## tetragonal BaCoSi (P4/nmm)
r2SCAN+rVV10 results
formation energy: -0.41 eV per atom